Computed values

Task: estimate the BEEF-vdW result for Ca2MnCl6 [#148].
Answer: cell volume (hexagonal axes) 762.2 Å³ and number of formula units Z 3

Task: estimate the r²SCAN+rVV10 result for C10H17NO3S [#2].
Answer: cell volume (Z = 2) 534.4 Å³

Q: What does DFT (LDA) give for Al3Ga3WO12 [#146]?
A: The cell volume (hexagonal axes) is 533.7 Å³ and the number of formula units Z is 3.

Task: estimate the DFT-PBEsol result for CSi7 [P-4m2].
Answer: cell volume 137.7 Å³ and number of atoms in the cell 8

Task: estimate the HSE03 result for In2PBi [#160].
Answer: cell volume (hexagonal axes, 24 atoms) 762.2 Å³

Task: estimate the DFT-PBEsol result for ZrMoGe [#62].
Answer: cell volume (12 atoms) 204.8 Å³

Q: What does MACE-MPA-0 (machine-learned potential) give for Nb4FeSi [P4/mcc]?
A: The cell volume is 195.4 Å³, the number of atoms in the cell is 12 and the volume per atom is 16.28 Å³.

Task: estimate the PET-MAD-S 1.6 (machine-learned potential) result for MgSc2HfN4 [P2/m].
Answer: cell volume 89.44 Å³, number of atoms in the cell 8 and volume per atom 11.18 Å³

Task: estimate the SG4 result for β-MoGe2 [I4/mmm].
Answer: cell volume (6 atoms) 88.79 Å³ and volume per atom 14.80 Å³

Q: What does DFT (r2SCAN) give for Sc2VAsO8 [I-4m2]?
A: The cell volume (Z = 2) is 281.4 Å³ and the volume per atom is 11.73 Å³.

Task: estimate the DFT-PBEsol result for Pd2Cu7Sn3 [#44].
Answer: cell volume (Z = 2) 341.4 Å³

Task: estimate the HSE06+D3 result for IrRe7Te8Se8Cl32 [#1].
Answer: cell volume (56 atoms) 1491 Å³